Formula, Space group, Functional, Cell volume V [Å³], Number of formula units Z
Tm2ZrNi2, P-1, BEEF-vdW, 307.3, 3